Q: What does HSE06 give for C19H15NO4 (space group P-1)?
A: The calculated electronic band gap is 3.68 eV.

Task: estimate the r2SCAN result for Zr3WMn8 (space group P1).
Answer: density of states at the Fermi energy including spin-orbit interaction 0.86 per eV per atom and binding energy per atom relative to free atoms (SOC included) 4.22 eV atom⁻¹